Compound  Symmetry  Method  Result
MgGa2GeN4  I-42m  r2SCAN meta-GGA  field gradient Vzz (N) -4.44 ×10²¹ V/m²; field gradient's asymmetry (N) 0.40; quadrupole coupling size (N) 2.20 MHz; highest NQR line (N) 1.87 MHz
Rh2SnSi  P21/c  r2SCAN meta-GGA  field gradient Vzz (Sn) -10.1 ×10²¹ V/m²; field gradient's asymmetry (Sn) 0.91; field gradient Vzz (Si) -2.62 ×10²¹ V/m²; field gradient's asymmetry (Si) 0.93
AgPt3Y2Ge4  P-4m2, No. 115  r2SCAN meta-GGA  field gradient Vzz (Y) 2.67 ×10²¹ V/m²; field gradient's asymmetry (Y) 0.34; field gradient's asymmetry (Ag) 0.00
Al2In2Y3  C2/m, No. 12  r2SCAN meta-GGA  field gradient Vzz (In) 12.8 ×10²¹ V/m²; field gradient's asymmetry (In) 0.51; quadrupole coupling size (In) 239 MHz; highest NQR line (In) 39.0 MHz; field gradient Vzz (Al) 1.63 ×10²¹ V/m²; field gradient's asymmetry (Al) 0.09
LaSr2NaSe4  P2/m, No. 10  r²SCAN+rVV10  field gradient Vzz (Na) 0.078 ×10²¹ V/m²; field gradient's asymmetry (Na) 0.13; quadrupole coupling size (Na) 0.196 MHz; highest NQR line (Na) 0.098 MHz; field gradient Vzz (La) -6.00 ×10²¹ V/m²; field gradient's asymmetry (La) 0.33
SnVY  P4/nmm, No. 129  r2SCAN meta-GGA  field gradient Vzz (Sn) 2.60 ×10²¹ V/m²; field gradient's asymmetry (Sn) 0.00
InScBa  P4/nmm, No. 129  r2SCAN meta-GGA  field gradient Vzz (Ba) 1.63 ×10²¹ V/m²; field gradient's asymmetry (Ba) 0.00; quadrupole coupling size (Ba) 9.28 MHz; highest NQR line (Ba) 4.64 MHz; field gradient Vzz (Sc) 2.30 ×10²¹ V/m²; field gradient's asymmetry (Sc) 0.00
TiBaP2S8  P-3, No. 147  r2SCAN meta-GGA  field gradient Vzz (Ba) 2.80 ×10²¹ V/m²; field gradient's asymmetry (Ba) 0.00; quadrupole coupling size (Ba) 16.0 MHz; highest NQR line (Ba) 8.00 MHz; field gradient Vzz (Ti) 0.26 ×10²¹ V/m²; field gradient's asymmetry (Ti) 0.00
Pd3RhLa4  Pmm2, No. 25  r2SCAN meta-GGA  field gradient Vzz (Rh) -5.98 ×10²¹ V/m²; field gradient's asymmetry (Rh) 0.78
Ni9WSb2  P4/mmm, No. 123  r2SCAN meta-GGA  field gradient Vzz (W) 6.42 ×10²¹ V/m²; field gradient's asymmetry (W) 0.00; field gradient Vzz (Sb) 3.32 ×10²¹ V/m²; field gradient's asymmetry (Sb) 0.00; quadrupole coupling size (Sb) 43.7 MHz; highest NQR line (Sb) 13.1 MHz
Sn4AlPd3Sr2  P-4m2, No. 115  r2SCAN meta-GGA  field gradient Vzz (Sr) 2.86 ×10²¹ V/m²; field gradient's asymmetry (Sr) 0.39; quadrupole coupling size (Sr) 21.1 MHz; highest NQR line (Sr) 3.47 MHz; field gradient Vzz (Al) -1.24 ×10²¹ V/m²; field gradient's asymmetry (Al) 0.00
NiHfP  P6_3/mmc, No. 194  r2SCAN meta-GGA  field gradient Vzz (Ni) -0.79 ×10²¹ V/m²; field gradient's asymmetry (Ni) 0.00; quadrupole coupling size (Ni) 3.09 MHz; highest NQR line (Ni) 1.54 MHz; field gradient Vzz (P) 1.34 ×10²¹ V/m²; field gradient's asymmetry (P) 0.00